According to EAM (force field), NiAl3 (R-3m) (remark: doubtful: it relaxed to a cell whose proportions differ from the given one's by over 8%) has a unit cell volume (hexagonal axes, Z = 3) of 184.2 Å³.